DFT results

r2SCAN+rVV10 run on Bi2AuSb2 (#12) finished: shear modulus = 22.1 GPa, E-modulus = 58.9 GPa, Poisson's coefficient ν = 0.33, ρ = 10.2 g/cm3, hydrostatic bulk modulus = 57.9 GPa, Ranganathan–Ostoja-Starzewski anisotropy index = 4.6
r²SCAN run on Rh4BaAs12 (#204) finished: shear modulus = 70.8 GPa, E-modulus = 177 GPa, Poisson's coefficient ν = 0.25, ρ = 7.49 g/cm3, hydrostatic bulk modulus = 118 GPa, Ranganathan–Ostoja-Starzewski anisotropy index = 0.03